Calculated properties

With r²SCAN, we obtain for monoclinic cobalt monogermanide (at a temperature of 300 K) (remark: metallic, and in good metals electrons carry most of the heat; the lattice part leaves out scattering by electrons, so may be too high) an electronic part of the thermal conductivity at 300 K derived from the electrical resistivity via the W–F law of 49 W/mK, a lattice contribution to the thermal conductivity of 4.6 W/mK, a lattice thermal conductivity κ_l in the absence of isotopic disorder of 4.6 W/mK, a lattice thermal conductivity including grain-boundary scattering (100 nm grains) of 3.4 W/mK, a lattice thermal diffusivity of 1.6 mm²/s, a C_V of 2.94 MJ/(m³ K) and a heat-capacity-weighted phonon–phonon linewidth in per cent of frequency of 2.1.
With r²SCAN, we obtain for C15 LaPt2 [Fd-3m] (remark: metallic, and in good metals electrons carry most of the heat) an electronic part of the thermal conductivity at 300 K derived from the electrical resistivity via the W–F law of 26 W/mK, a K/G of 2.45, a longitudinal sound velocity of 4.05 km/s, a transverse sound velocity of 2.08 km/s, a Debye-averaged speed of sound of 2.33 km/s, a characteristic Debye temperature Θ of 256 K and a minimum phonon thermal conductivity of 0.62 W/mK. In experiments on it, the Debye temperature is 236 K.
Calculations on MgPd7As2 [I4/mmm] with r²SCAN (remark: metallic, and in good metals electrons carry most of the heat) yield an electronic part of the thermal conductivity at 300 K derived from the electrical resistivity via the W–F law of 53 W/mK, a K/G of 3.19, a longitudinal sound velocity of 4.70 km/s, a transverse sound velocity of 2.21 km/s, a Debye-averaged speed of sound of 2.49 km/s, a characteristic Debye temperature Θ of 294 K and a minimum phonon thermal conductivity of 0.80 W/mK.
Calculations on LaNi3Cu2 [P6/mmm] with r²SCAN (remark: metallic, and in good metals electrons carry most of the heat) yield an electronic part of the thermal conductivity at 300 K derived from the electrical resistivity via the W–F law of 41 W/mK, a K/G of 2.47, a longitudinal sound velocity of 4.97 km/s, a transverse sound velocity of 2.55 km/s, a Debye-averaged speed of sound of 2.86 km/s, a characteristic Debye temperature Θ of 349 K and a minimum phonon thermal conductivity of 0.94 W/mK. Experimentally, LaNi3Cu2 (P6/mmm) has a Debye temperature of 349.3 K (Haucke compound, polycrystal, calorimetric, low-temperature calorimetry).
Calculations on YNi2GaSi [P4/nmm] with r²SCAN (remark: metallic, and in good metals electrons carry most of the heat) yield an electronic part of the thermal conductivity at 300 K derived from the electrical resistivity via the W–F law of 33 W/mK, a K/G of 2.44, a longitudinal sound velocity of 5.67 km/s, a transverse sound velocity of 2.91 km/s, a Debye-averaged speed of sound of 3.26 km/s, a characteristic Debye temperature Θ of 392 K and a minimum phonon thermal conductivity of 1.0 W/mK.
With r²SCAN, we obtain for YScAs [P4/nmm] (remark: metallic, and in good metals electrons carry most of the heat) an electronic part of the thermal conductivity at 300 K derived from the electrical resistivity via the W–F law of 16 W/mK, a K/G of 1.42, a longitudinal sound velocity of 5.57 km/s, a transverse sound velocity of 3.35 km/s, a Debye-averaged speed of sound of 3.71 km/s, a characteristic Debye temperature Θ of 392 K and a minimum phonon thermal conductivity of 0.86 W/mK.
Calculations on TiAl3-type TaNi3 (at a temperature of 300 K) with r²SCAN (remark: metallic, and in good metals electrons carry most of the heat; the lattice part leaves out scattering by electrons, so may be too high) yield an electronic part of the thermal conductivity at 300 K derived from the electrical resistivity via the W–F law of 76 W/mK, a lattice contribution to the thermal conductivity parallel to a of 15 W/mK, a κ_L along b of 15 W/mK and a c-axis lattice thermal conductivity of 13 W/mK.
Calculations on Zr4ON3 [Cmmm] with r²SCAN (remark: metallic, and in good metals electrons carry most of the heat) yield an electronic part of the thermal conductivity at 300 K derived from the electrical resistivity via the W–F law of 25 W/mK, a K/G of 1.86, a longitudinal sound velocity of 7.54 km/s, a transverse sound velocity of 4.22 km/s, a Debye-averaged speed of sound of 4.70 km/s, a characteristic Debye temperature Θ of 609 K and a minimum phonon thermal conductivity of 1.7 W/mK.
With r²SCAN, we obtain for NiPdAuIn [Pmmm] (remark: metallic, and in good metals electrons carry most of the heat) an electronic part of the thermal conductivity at 300 K derived from the electrical resistivity via the W–F law of 65 W/mK, a K/G of 2.66, a longitudinal sound velocity of 4.33 km/s, a transverse sound velocity of 2.17 km/s, a Debye-averaged speed of sound of 2.43 km/s, a characteristic Debye temperature Θ of 290 K and a minimum phonon thermal conductivity of 0.77 W/mK.
With r²SCAN, we obtain for BaIr2In9 [P6/mmm] (remark: metallic, and in good metals electrons carry most of the heat) an electronic part of the thermal conductivity at 300 K derived from the electrical resistivity via the W–F law of 22 W/mK, a K/G of 2.00, a longitudinal sound velocity of 3.64 km/s, a transverse sound velocity of 1.99 km/s, a Debye-averaged speed of sound of 2.22 km/s, a characteristic Debye temperature Θ of 226 K and a minimum phonon thermal conductivity of 0.50 W/mK.
With r²SCAN, we obtain for TaNbW4Mo2 [P-4m2] (remark: metallic, and in good metals electrons carry most of the heat) an electronic part of the thermal conductivity at 300 K derived from the electrical resistivity via the W–F law of 130 W/mK, a K/G of 2.25, a longitudinal sound velocity of 5.36 km/s, a transverse sound velocity of 2.83 km/s, a Debye-averaged speed of sound of 3.16 km/s, a characteristic Debye temperature Θ of 372 K and a minimum phonon thermal conductivity of 0.96 W/mK.
With r²SCAN, we obtain for SrAgZn2Sn [Imm2] (remark: metallic, and in good metals electrons carry most of the heat) an electronic part of the thermal conductivity at 300 K derived from the electrical resistivity via the W–F law of 30 W/mK, a K/G of 3.03, a longitudinal sound velocity of 3.55 km/s, a transverse sound velocity of 1.70 km/s, a Debye-averaged speed of sound of 1.91 km/s, a characteristic Debye temperature Θ of 201 K and a minimum phonon thermal conductivity of 0.48 W/mK.